{"formula": "Cu2CoCrO4", "sg": "P-3m1", "xc": "r2SCAN+U", "C11 [GPa]": 264, "C12 [GPa]": 82.2, "C13 [GPa]": 134, "C33 [GPa]": 542, "C44 [GPa]": 35.3, "C14 [GPa]": 1.2}
{"formula": "Sc7Sb2Te2", "sg": "Imm2", "xc": "r²SCAN", "Vzz at the Sb nucleus [×10²¹ V/m²]": -9.62, "electric field gradient asymmetry η at the antimony nucleus": 0.86, "size of the Sb NMR quadrupolar coupling CQ [MHz]": 126, "highest zero-field quadrupole resonance frequency of the Sb nuclei [MHz]": 34.2}